At the LDA level, Sn2S3Se [P3m1] shows a cell volume (6 atoms) of 133.3 Å³.